Calculated properties

- fluorite-type AuGa2: DFT-r2SCAN unit cell volume 227.2 Å³, number of formula units Z 4
- intermetallic Mg4RhAg (P4/mmm, tetragonal): HISS+SOC unit cell volume 108.8 Å³, number of atoms in the cell 6, volume per atom 18.13 Å³
- Sr2HfMoO6 (strontium hafnium molybdenum oxide) (Fm-3m, cubic): DFT-PBEsol unit cell volume (40 atoms) 521.1 Å³
- Ca2PbAlF9 (calcium lead aluminum fluoride) (P-1, triclinic): DFT-r2SCAN unit cell volume (26 atoms) 342.9 Å³, volume per atom 13.19 Å³
- In28Ga3SbO48 (P-1, triclinic): DFT-r2SCAN unit cell volume (Z = 1) 1029 Å³
- GeSi3 (Pmma, orthorhombic): DFT-PBEsol unit cell volume 165.1 Å³, number of formula units Z 2
- intermetallic AgCuAl4 (P3m1, trigonal): DFT-PBEsol unit cell volume 92.20 Å³, number of formula units Z 1
- intermetallic WMo2 (Fmmm, orthorhombic): MACE-MPA-0 (machine-learned potential) unit cell volume 189.6 Å³, number of formula units Z 4
- monoclinic Ba2BiTaO6: MACE-MPA-0 (machine-learned potential) unit cell volume 326.3 Å³, number of formula units Z 2
- HfV3P2 (I4mm): DFT-r2SCAN unit cell volume (Z = 2) 167.4 Å³, volume per atom 13.95 Å³
- rhombohedral Bi2Se3 (R-3m): optB88-vdW unit cell volume (hexagonal axes, Z = 3) 442.8 Å³
- Sr2ScMnO5F (Pmmm, orthorhombic): MACE-MPA-0 (machine-learned potential) (remark: not the ground state) unit cell volume 129.2 Å³, number of atoms in the cell 10, volume per atom 12.92 Å³
- intermetallic HfPtAl (P-62m, hexagonal): DFT-PBEsol unit cell volume (Z = 3) 154.0 Å³
- ordered In0.5Al0.125Ga0.375P0.75As0.25 (Pm, monoclinic): GFN1-xTB (tight binding) unit cell volume 388.8 Å³, number of atoms in the cell 16, volume per atom 24.30 Å³
- K2VBr6 (potassium vanadium bromide) (C2/m, monoclinic): MACE-MPA-0 (machine-learned potential) unit cell volume (18 atoms) 609.8 Å³
- CsNbS3 (cesium niobium sulfide) (Amm2, orthorhombic): DFT-PBEsol unit cell volume 274.7 Å³, number of formula units Z 2, volume per atom 27.47 Å³